First-principles data

At the r2SCAN with HSE06 band edges level, a missing In atom in wolframite InTaO4 (remark: further charges may be stable) shows a zero-phonon line for electron capture in charge state +1 of 3.65 eV, a relaxation energy for electron capture in charge state +1 of 1.74 eV, an Eem (radiative e⁻ capture, initial charge +1) of 1.91 eV and a 300 K emission peak width (FWHM) for capture of a CBM electron by the +1 charge state of 0.87 eV.
At the r2SCAN with HSE06 band edges level, a missing Al atom in Zn3GaAlSe6 (space group R3) shows a zero-phonon line for electron capture in charge state -2 of 0.85 eV, a relaxation energy for electron capture in charge state -2 of 0.35 eV, an average phonon energy for electron capture in charge state -2 of 23 meV, a lower bound to the Huang-Rhys S factor for electron capture at a centre in charge state -2 of 15.2, a classical barrier for electron capture by multiphonon emission at a center of charge -2 of 0.18 eV and an Eem (radiative e⁻ capture, initial charge -2) of 0.50 eV.
At the r2SCAN+rVV10 with HSE06 band edges level, a Br substitutional on S in AgScP2S6 (space group P-31c) (remark: further charges may be stable) shows a zero-phonon transition energy for hole capture by the q = -1 defect of 1.56 eV, a reorganization energy for hole capture by the q = -1 defect of 0.73 eV, a mean phonon energy of the q → q + 1 hole-capture transition with q = -1 of 24 meV, a classical activation energy for non-radiative capture of a hole by the defect with charge -1 of 0.23 eV, an emission peak energy for radiative hole capture in charge state -1 of 0.83 eV and a FWHM at 300 K of the luminescence from hole capture by a centre of charge -1 of 0.47 eV.
At the r2SCAN with HSE06 band edges level, interstitial O in ilmenite-type ZnSnO3 (space group R-3) shows a zero-phonon line for electron capture in charge state +1 of 2.13 eV, a relaxation energy for electron capture in charge state +1 of 1.11 eV, an average phonon energy for electron capture in charge state +1 of 74 meV, a lower bound to the Huang-Rhys S factor for electron capture at a centre in charge state +1 of 15.1, a classical barrier for electron capture by multiphonon emission at a center of charge +1 of 0.23 eV and an Eem (radiative e⁻ capture, initial charge +1) of 1.02 eV.
At the r2SCAN with HSE06 band edges level, a Pb substitutional on Bi in AgBi3O2(PO4)2 (space group P1) (site 1a at 0.18 0.59 0.07) (remark: further charges may be stable) shows a zero-phonon line for electron capture in charge state 0 of 2.61 eV, a relaxation energy for electron capture in charge state 0 of 1.06 eV, an average phonon energy for electron capture in charge state 0 of 53 meV, a classical barrier for electron capture by multiphonon emission at a center of charge 0 of 0.57 eV, an Eem (radiative e⁻ capture, initial charge 0) of 1.55 eV and a 300 K emission peak width (FWHM) for capture of a CBM electron by the 0 charge state of 0.63 eV.
According to r2SCAN+rVV10 with HSE06 band edges, H at an interstitial site in BaCuScTe2Se (space group Cmcm) (remark: further charges may be stable) has a zero-phonon transition energy for hole capture by the q = -1 defect of 0.58 eV, a reorganization energy for hole capture by the q = -1 defect of 0.34 eV, a mean phonon energy of the q → q + 1 hole-capture transition with q = -1 of 54 meV, a Huang–Rhys factor S (lower bound, hole capture, q = -1) of 6.2 and a classical activation energy for non-radiative capture of a hole by the defect with charge -1 of 0.05 eV.
According to r2SCAN with HSE06 band edges, a missing Ti atom in MgTi2O2(PO4)2 (space group P21/c) has a zero-phonon line for electron capture in charge state -1 of 2.54 eV and a relaxation energy for electron capture in charge state -1 of 2.50 eV.
At the r2SCAN with HSE06 band edges level, a missing O atom in RbZn(HSeO3)2Cl (space group P2/c) (site 4g at 0.03 0.22 0.93) (remark: further charges may be stable) shows a zero-phonon line for electron capture in charge state +1 of 3.74 eV, a relaxation energy for electron capture in charge state +1 of 1.43 eV, an average phonon energy for electron capture in charge state +1 of 81 meV, a classical barrier for electron capture by multiphonon emission at a center of charge +1 of 0.94 eV, an Eem (radiative e⁻ capture, initial charge +1) of 2.32 eV and a 300 K emission peak width (FWHM) for capture of a CBM electron by the +1 charge state of 0.84 eV.
At the r2SCAN with HSE06 band edges level, a W substitutional on Nb in scheelite LuNbO4 (space group I41/a) (remark: further charges may be stable) shows a zero-phonon transition energy for hole capture by the q = 0 defect of 3.98 eV.
At the r2SCAN with HSE06 band edges level, a Mg substitutional on Ga in CaGa2Se4 (space group Fddd) (site 32h at 0.08 0.3 0.25) (remark: further charges may be stable) shows a zero-phonon line for electron capture in charge state 0 of 2.57 eV, a relaxation energy for electron capture in charge state 0 of 0.51 eV, an average phonon energy for electron capture in charge state 0 of 24 meV, a lower bound to the Huang-Rhys S factor for electron capture at a centre in charge state 0 of 21.4, a classical barrier for electron capture by multiphonon emission at a center of charge 0 of 2.05 eV and an Eem (radiative e⁻ capture, initial charge 0) of 2.06 eV.
At the r2SCAN with HSE06 band edges level, N on O's site in Bi3InMo2O12 (space group C2/c) (site 8f at 0.09 0.48 0.09) shows a zero-phonon line for electron capture in charge state 0 of 2.84 eV, a relaxation energy for electron capture in charge state 0 of 0.74 eV, an average phonon energy for electron capture in charge state 0 of 48 meV, a lower bound to the Huang-Rhys S factor for electron capture at a centre in charge state 0 of 15.3, a classical barrier for electron capture by multiphonon emission at a center of charge 0 of 1.48 eV and an Eem (radiative e⁻ capture, initial charge 0) of 2.10 eV.
At the r2SCAN with HSE06 band edges level, the O self-interstitial in CsK2Ho(PO4)2 (space group P-3m1) shows a zero-phonon transition energy for hole capture by the q = -1 defect of 3.66 eV and a classical activation energy for non-radiative capture of a hole by the defect with charge -1 of 0.06 eV.